## La3Mg3TlIn2 (P-62m)
r2SCAN meta-GGA results
mean atoms-in-molecules (AIM) charge on La: 1.29 e
mean atoms-in-molecules (AIM) charge on Mg: 1.22 e
mean atoms-in-molecules (AIM) charge on Tl: -2.81 e
mean atoms-in-molecules (AIM) charge on In: -2.35 e

## CrNi5Pd2 (I4/mmm)
r2SCAN meta-GGA results
Re εr at 633 nm wavelength: -16
imaginary part of the relative permittivity at 633 nm: 26

## Ba2ZnTaO6 (Fm-3m)
r2SCAN meta-GGA results
site-resolved magnetic moment (Zn): 0.08 Bohr magnetons
site-resolved magnetic moment (O): 0.16 Bohr magnetons

## NaCaPuF6 (P3)
r2SCAN+U results
energy above the hull (EAH): 5 meV atom⁻¹
volumetric mass density: 5.98 g cm⁻³